First-principles data

At the r²SCAN level, cubic hafnium dodecaboride (space group Fm3̄m, cubic) (at 600 K) shows a median free path (heat carriers) of 1.7 nm, a median speed (heat carriers) of 4.6 km/s and a median lifetime (heat carriers) of 0.34 ps.

According to r²SCAN+rVV10, a film of NbB₂(0001) on SiGe(110) has a shortest distance across of 2.54 Å and an interface dipole of -0.34 eV.

According to r²SCAN+rVV10, Rb6InP3S14 (space group C2/c) has a formation energy of -1.0 eV/atom.

According to r²SCAN, AcZnAl3 (space group I4mm) has a states at the Fermi level of 0.25 per eV per atom.

At the r²SCAN level, tetragonal Ni₂AgIn₂ (space group P4/mbm, tetragonal) shows a resistivity times mean free path along worst axis of 16.4 ×10⁻¹⁶ Ω m².

According to HSE06+BSE, monoclinic CH₃F (space group P2₁/c, monoclinic) has a binding energy of the lowest direct exciton of 3.570 eV, an energy of the lowest bright exciton of 7.477 eV and a refractive index at 589 nm with excitons of 1.475.

According to PBEsol, rhombohedral Li₄CuBr₅ (space group R3m, rhombohedral) (+1% uniaxial strain along [11-20]) has a volume of 24 Å³/atom.

According to r²SCAN+rVV10, a film of trigonal La₂O₃(0001) on Cu(111) (remark: an idealized interface; this method failed its lab check) has an inverse interface capacitance with relaxed ions of -0.5 m²/F and an added equivalent oxide thickness with relaxed ions of -0.2 Å.